* rocksalt MnO (space group Fm-3m, No. 225): HSE06 (remark: not the ground state) magnetic moment 4.97 μB per formula unit
* UCoP<sub>2</sub> (space group I4/mmm, No. 139): LDA (remark: another spin order may be lower) total spin moment 0.80 μB/formula unit
* YBi<sub>3</sub>S<sub>6</sub> (space group R-3, No. 148): r2SCAN+rVV10 total magnetic moment 0.00 μB per formula unit
* FeNb<sub>2</sub>O<sub>7</sub> (space group P2/c, No. 13): r2SCAN+U+rVV10 magnetic moment 0.00 μB per formula unit
* AlCoO<sub>3</sub> (space group Pm-3m, No. 221): r2SCAN magnetic moment 0.02 μB per formula unit
* Ti<sub>2</sub>CrGa<sub>2</sub> (space group P4/mbm, No. 127): TPSS (remark: another spin order may be lower) total magnetic moment 1.56 μB/formula unit
* Co3Ge (space group Cmcm): r2SCAN net moment 4.2 μB/formula unit
* Ag<sub>3</sub>Cu<sub>3</sub>P<sub>2</sub>S<sub>8</sub> (space group P1, No. 1): HSE06 net moment per formula unit 0.00 μB
* MnWSb<sub>2</sub> (space group P-3m1, No. 164): PBE (remark: another spin order may be lower) total magnetic moment per formula unit 1.83 μB
* InSb4Te7 (space group P-3m1): optB86b-vdW total magnetization 0.00 μB per formula unit
* SrAgPdF<sub>6</sub> (space group P-31c, No. 163): r2SCAN net moment 1.00 μB/formula unit
* TlCuRuCl6 (space group P21): r2SCAN+rVV10 total spin moment 2.00 μB/formula unit
* V<sub>3</sub>MoO<sub>6</sub> (space group R3, No. 146): LDA+U (remark: doubtful; other calculations of this phase find no net moment) net magnetisation per formula unit 2.99 μ_B
* Y<sub>2</sub>VMoO<sub>6</sub> (space group P2<sub>1</sub>/c, No. 14): HSE06 magnetic moment 0.00 μB/formula unit
* VTe<sub>2</sub> (space group Pnnm, No. 58): v2-sregTM (remark: not the ground state) total magnetic moment 0.00 μB/formula unit
* ScTiNi<sub>2</sub> (space group Fm-3m, No. 225): r2SCAN magnetic moment per formula unit 0.00 μB